Simulation summary

NdY3S6 (P21/m) | DFT (r2SCAN) (remark: 4f levels left out) | linear pressure coefficient of E_g -36.4 meV/GPa | computed hydrostatic deformation potential of the gap (dE_g/dlnV) 2.75 eV | computed hydrostatic deformation potential of the lowest direct gap (dE/d ln V) 2.75 eV | bulk modulus B 75.6 GPa
Zr2SiP3 (P-4m2) | DFT (r2SCAN) | ρλ figure of merit along the worst transport axis 77.5 ×10⁻¹⁶ Ω m²
Zr2InAl (P4/mmm) | MS-B86bl | N(E) within ~0.4 eV of E_F 0.651 states/eV per atom
BaSr3Si2 (Pmc21), at 300 K | DFT (r2SCAN) | κ_ph 1.1 W m⁻¹ K⁻¹ | κ_lat without phonon-isotope scattering 1.1 W m⁻¹ K⁻¹ | κ_L at 100 nm grain size 0.84 W m⁻¹ K⁻¹ | lattice heat diffusivity 0.93 mm²/s | ρc_v 1.15 MJ/(m³ K) | heat-capacity-weighted anharmonic linewidth (% of frequency) 2.4
CrMnNi2 (I4/mmm) | DFT (r2SCAN) | modulus of the manganese nuclear quadrupole coupling e²Qq/h 8.35 MHz | max. NQR freq. (Mn) 2.50 MHz | EFG tensor eigenvalue V_zz for Ni 0.54 ×10²¹ V/m² | asymmetry parameter η of the Ni EFG tensor 0.00 | modulus of the nickel nuclear quadrupole coupling e²Qq/h 2.13 MHz | max. NQR freq. (Ni) 1.07 MHz
a-Sb-Te-Ge-Ga (31 at.% Te, 13 at.% Ge and 8 at.% Ga, balance Sb) | r2SCAN with HSE06's shift (remark: a learned potential made the glass) | refractive index (1550 nm) 5.349
LaNiPdSnAs (P4/nmm) | hybrid DFT (HSE06) | computed electronic band gap 0.00 eV
Ca2Ag4InAl3 (P-4m2) | DFT (r2SCAN) | unscreened intraband plasma energy 5.67 eV | minimum unscreened plasma energy over polarizations 4.21 eV | energy of the lowest plasmon mode 10.92 eV | −ε′/ε″ (633 nm) 0.97 | absorptance averaged over the solar spectrum in the opaque limit 26 % | daylight transmission at 10 nm thickness 34 %